Simulation summary

With MVS, we obtain for a (001)-oriented film of Pt<sub>2</sub>Fe<sub>3</sub> (~9 Å thick ({100} of the parent cubic lattice)) a net magnetic moment μ of 2.04 μB/atom.
With r2SCAN+U, we obtain for VCa<sub>2</sub>O<sub>4</sub> in I-42d, #122 a conduction-band density-of-states effective mass of 3.7 m_e, a conduction band effective density of states N<sub>c</sub> at 300 K of 1.8e+20 cm⁻³, a CB1–CB2 separation within the CBM spin channel of 0.78 eV, an effective hole mass of 30 m_e, an effective hole mass for density of states calculations of 16 m_e and a N<sub>v</sub> at 300 K of 1.7e+21 cm⁻³.
With DFT-r2SCAN, we obtain for FeTaGe in P-62m, #189 (remark: metallic, and in good metals electrons carry most of the heat) a B/G of 2.04, a longitudinal sound velocity v<sub>L</sub> of 5.14 km s⁻¹, a shear-wave speed c<sub>s</sub> of 2.80 km s⁻¹, an average sound speed v<sub>avg</sub> of 3.12 km s⁻¹, a θ<sub>D</sub> of 382 K and a minimal lattice thermal conductivity (k<sub>min</sub>) of 1.0 W/(m·K).
With r2SCAN+rVV10, we obtain for AlInTe<sub>3</sub> in P2<sub>1</sub>/c, #14 an energy separation between the two highest valence bands of 0.00 eV.
With r2SCAN+rVV10, we obtain for amorphous Sn<sub>15</sub>As<sub>50</sub>Sb<sub>5</sub>Se<sub>30</sub> (remark: a learned potential made the glass) a harmonic lattice specific heat C<sub>V</sub> at 500 K of 0.289 kJ/(kg K) and a harmonic lattice specific heat C<sub>V</sub> at 600 K of 0.290 kJ/(kg K).
Calculations on AuSr<sub>2</sub> in Pnnm, #58 with DFT-HSE06 yield a formation energy per atom of -0.52 eV/atom.
Calculations on MoTiSi<sub>4</sub> in C2/m, #12 with HSE03 yield a DOS near E<sub>F</sub> (about ±0.4 eV) of 0.375 states/eV per atom.
Calculations on Rh<sub>6</sub>La<sub>2</sub>B (111) in Fm-3m, #225 (LaRh<sub>3</sub>-terminated, with B beneath) with DFT-r2SCAN yield a γ<sub>surf</sub> of 1.55 J m⁻².
Calculations on C4H10CuIN2 in C2/m with DFT-r2SCAN yield a r²SCAN bandgap excluding SOC of 2.48 eV.
Calculations on Fe<sub>4</sub>Ge in I4/m, #87 with DFT-r2SCAN yield a volume per atom of 12.2 A^3/atom.
Calculations on an O<sub>i</sub> center in wollastonite-2M (calcium metasilicate) with r2SCAN with HSE06 band edges yield a number of unpaired electrons per defect of charge +2 of 0.00, a number of unpaired electrons per defect of charge +1 of 1, a number of unpaired electrons per defect of charge 0 of 0.00, a number of unpaired electrons per defect of charge -1 of 1 and a number of unpaired electrons per defect of charge -2 of 0.00.
With DFT-r2SCAN, we obtain for Pd3Au in Pmmn a net magnetic moment μ of 0.20 μB/atom.
Calculations on a neutral V<sub>Ba</sub> center in BST50 in I4mm, #107 (under barium-rich conditions) with DFT-r2SCAN yield an unrelaxed E<sub>form</sub> of 10.24 eV and a variation of the total magnetic moment of 0.0 μB.
With an estimate of Ce³⁺'s light (r2SCAN+U ΔSCF and a learned potential's force constants, scaled to measurement), we obtain for Y7H2O7F5 in R3 an estimated Ce³⁺ 5d→4f emission energy of 2.23 eV.
With r2SCAN + SOC, we obtain for holes in WO3 in Im-3 (remark: The undoped crystal's own electrons and holes change the coefficient by 10 μV/K or more up to 10¹⁹ per cm³ at 900 K, and the second set's often at heavier doping and lower temperature too. Those values, of which some even have their sign reversed, hang on the gap, and on giving electrons and holes the same relaxation time. r2SCAN usually makes a gap too narrow. HSE06 gives these bands a gap of 1.89 eV) a Seebeck coefficient at 300 K and a carrier concentration of 1e+18 cm⁻³ of 823 μV K⁻¹, a Seebeck coefficient at 300 K and a carrier concentration of 1e+19 cm⁻³ of 625 μV K⁻¹, a Seebeck coefficient at 300 K and a carrier concentration of 1e+20 cm⁻³ of 426 μV K⁻¹ and a Seebeck coefficient at 300 K and a carrier concentration of 1e+21 cm⁻³ of 228 μV K⁻¹.
Calculations on Mo<sub>3</sub>W<sub>3</sub>V<sub>2</sub> in Immm, #71 with DFT-r2SCAN yield a C<sub>44</sub> of 147 GPa, a C<sub>55</sub> of 109 GPa and a C<sub>66</sub> of 90.0 GPa.
Calculations on an As<sub>S</sub> center in Cu<sub>2</sub>AgPS<sub>4</sub> in Pmn2<sub>1</sub>, #31 (4b site (0.22, 0.66, 0.63), under growth conditions most favorable to the defect) with r2SCAN with HSE06 band edges yield an energy of defect formation with the Fermi level at the gap centre of 0.85 eV.
With DFT-r2SCAN, we obtain for Fe5NiSi2 in P-4m2 a ρλ along the worst axis of 9.64 ×10⁻¹⁶ Ω m² and a spin polarization of the current of 77 %.
Calculations on scandium tantalate in C2/c, #15 with DFT-r2SCAN yield a volume per atom of 11.0 A^3/atom.
With r2SCAN+rVV10, we obtain for SnTl<sub>2</sub>Te<sub>5</sub> in I4/mcm, #140 a formation energy per atom of -0.24 eV/atom.
Calculations on BiCuNa<sub>2</sub> in Cmcm, #63 with HISS yield a volume per atom of 26.3 A^3/atom.
With DFT-r2SCAN, we obtain for P_Si at the ZrSi<sub>2</sub>(010)/Si(001) interface (areal density 0.42 × 10¹⁴ cm⁻²) (remark: the contact is strongly strained; an idealized interface; this method failed its lab check) a segregation energy from bulk Si of -0.61 eV and a bulk-to-interface segregation energy ΔE<sub>seg</sub> (ZrSi<sub>2</sub> bulk reference) of -0.04 eV.
Calculations on a V<sub>Te</sub> center in Ca<sub>5</sub>BaTe<sub>6</sub> in C2/m, #12 (8j site at (0.24, 0.33, 0.74)) with r2SCAN+rVV10 with HSE06 band edges (remark: further charges may be stable) yield a number of unpaired electrons per defect of charge +2 of 0.00, a number of unpaired electrons per defect of charge +1 of 1 and a number of unpaired electrons per defect of charge 0 of 0.00.
Calculations on CrAlMgS<sub>4</sub> in Imma, #74 with DFT-r2SCAN yield an AFM–PM transition temperature T<sub>N</sub> of 30 K, a mean-field ordering temperature of 57 K, a T<sub>CW</sub> of 2.7 K, a magnon energy bandwidth of 20 meV, a maximum spin-wave velocity of 3.6 km s⁻¹ and a velocity of the slowest spin waves of 0.35 km s⁻¹.